Computed values

KCuZrCl6 [P-31c]
functional: r2SCAN with spin–orbit coupling
valence-band spin splitting: 0.00 meV
α (VB spin splitting): 0.00 eV Å
spin splitting of the conduction band: 0.00 meV
spin-splitting parameter α of the conduction band: 0.00 eV Å

C14H16N2OPd [P-1]
functional: r2SCAN with spin–orbit coupling
valence-band spin splitting: 0.00 meV
α (VB spin splitting): 0.00 eV Å
spin splitting of the conduction band: 0.00 meV
spin-splitting parameter α of the conduction band: 0.00 eV Å

Li2MgHgI6 [R3]
functional: r2SCAN with spin–orbit coupling
valence-band spin splitting: 4 meV
α (VB spin splitting): 0.11 eV Å
spin splitting of the conduction band: 61 meV

C6H2Cl3OTl [C2/c]
functional: r2SCAN with spin–orbit coupling
valence-band spin splitting: 0.00 meV
α (VB spin splitting): 0.00 eV Å
spin splitting of the conduction band: 0.00 meV
spin-splitting parameter α of the conduction band: 0.00 eV Å

palladium(II) sulfite [C2/m]
functional: r2SCAN with spin–orbit coupling
valence-band spin splitting: 0.00 meV
α (VB spin splitting): 0.00 eV Å
spin splitting of the conduction band: 0.00 meV
spin-splitting parameter α of the conduction band: 0.00 eV Å

Na2SiO3 [Cmc21]
functional: r2SCAN with spin–orbit coupling
valence-band spin splitting: 0.00 meV
spin splitting of the conduction band: 0.00 meV

RbBe2InF8 [C2/m]
functional: r2SCAN with spin–orbit coupling
valence-band spin splitting: 0.00 meV
α (VB spin splitting): 0.00 eV Å
spin splitting of the conduction band: 0.00 meV
spin-splitting parameter α of the conduction band: 0.00 eV Å

C5H5NO4S [P2_12_12_1]
functional: r2SCAN with spin–orbit coupling
valence-band spin splitting: 0.00 meV
spin splitting of the conduction band: 0.00 meV

FrNa2NbSe4 [I-42m]
functional: r2SCAN with spin–orbit coupling
valence-band spin splitting: 6 meV
spin splitting of the conduction band: 0.00 meV

CsLi2Cl2F [Cmcm]
functional: r2SCAN with spin–orbit coupling
valence-band spin splitting: 0.00 meV
α (VB spin splitting): 0.00 eV Å
spin splitting of the conduction band: 0.00 meV
spin-splitting parameter α of the conduction band: 0.00 eV Å

Mg2ZnO3 [Cc]
functional: r2SCAN with spin–orbit coupling
valence-band spin splitting: 0.00 meV
spin splitting of the conduction band: 0.00 meV

IrSiSe [P2_1/c]
functional: r2SCAN with spin–orbit coupling
valence-band spin splitting: 0.00 meV
α (VB spin splitting): 0.00 eV Å
spin splitting of the conduction band: 0.00 meV
spin-splitting parameter α of the conduction band: 0.00 eV Å

C14H9IN4O2 [P2_1]
functional: r2SCAN with spin–orbit coupling
valence-band spin splitting: 0.00 meV
α (VB spin splitting): 0.11 eV Å
spin splitting of the conduction band: 0.00 meV

KBC9N3F5 [P2_1/c]
functional: r2SCAN with spin–orbit coupling
valence-band spin splitting: 0.00 meV
α (VB spin splitting): 0.00 eV Å
spin splitting of the conduction band: 0.00 meV
spin-splitting parameter α of the conduction band: 0.00 eV Å

Rb2NaCdCl5 [Cmc2_1]
functional: r2SCAN with spin–orbit coupling
valence-band spin splitting: 8 meV
α (VB spin splitting): 0.13 eV Å
spin splitting of the conduction band: 0.00 meV

Cs2IBr [R-3m]
functional: r2SCAN with spin–orbit coupling
valence-band spin splitting: 0.00 meV
α (VB spin splitting): 0.00 eV Å
spin splitting of the conduction band: 0.00 meV
spin-splitting parameter α of the conduction band: 0.00 eV Å

Rb3Y3PtO8 [R-3m]
functional: r2SCAN with spin–orbit coupling
valence-band spin splitting: 0.00 meV
α (VB spin splitting): 0.00 eV Å
spin splitting of the conduction band: 0.00 meV
spin-splitting parameter α of the conduction band: 0.00 eV Å

K2PbCl2F2 [I4/mmm]
functional: r2SCAN with spin–orbit coupling
valence-band spin splitting: 0.00 meV
α (VB spin splitting): 0.00 eV Å
spin splitting of the conduction band: 0.00 meV
spin-splitting parameter α of the conduction band: 0.00 eV Å

CsPbPO4 [Pnma]
functional: r2SCAN with spin–orbit coupling
valence-band spin splitting: 0.00 meV
α (VB spin splitting): 0.00 eV Å
spin splitting of the conduction band: 0.00 meV
spin-splitting parameter α of the conduction band: 0.00 eV Å

GaNb2F11 [Ibam]
functional: r2SCAN with spin–orbit coupling
valence-band spin splitting: 0.00 meV
α (VB spin splitting): 0.00 eV Å
spin splitting of the conduction band: 0.00 meV
spin-splitting parameter α of the conduction band: 0.00 eV Å

RbLi2YBr6 [R3]
functional: r2SCAN with spin–orbit coupling
valence-band spin splitting: 9 meV
α (VB spin splitting): 0.06 eV Å
spin splitting of the conduction band: 10 meV
spin-splitting parameter α of the conduction band: 0.09 eV Å

Li7H5O [Cmcm]
functional: r2SCAN with spin–orbit coupling
valence-band spin splitting: 0.00 meV
α (VB spin splitting): 0.00 eV Å
spin splitting of the conduction band: 0.00 meV
spin-splitting parameter α of the conduction band: 0.00 eV Å

C10H16Cl2Si2 [P21/c]
functional: r2SCAN with spin–orbit coupling
valence-band spin splitting: 0.00 meV
α (VB spin splitting): 0.00 eV Å
spin splitting of the conduction band: 0.00 meV
spin-splitting parameter α of the conduction band: 0.00 eV Å

Y2OCl3 [C2/m]
functional: r2SCAN with spin–orbit coupling
valence-band spin splitting: 0.00 meV
α (VB spin splitting): 0.00 eV Å
spin splitting of the conduction band: 0.00 meV
spin-splitting parameter α of the conduction band: 0.00 eV Å